DFT results

Within HSE06+D3, tetragonal F1 Hg1 in #139 is found to have a unit-cell volume of 147.8 Å³ and a number of atoms in the cell of 8.